## rock-salt CaSe
PET-OMAD-S (machine-learned potential) results
conventional cell volume (Z = 4): 202.0 Å³

## Hf3Se3S2Te [P1]
PET-OMat-S+D3(BJ) (machine-learned potential) results
conventional cell volume (Z = 1): 220.2 Å³

## Co6CuAg [Pmm2]
CHGNet 0.3.0 (machine-learned potential) results
conventional cell volume: 95.88 Å³
number of atoms in the cell: 8

## bridgmanite (MgSiO3)
DFT-PBE results
conventional cell volume: 167.6 Å³
number of formula units Z: 4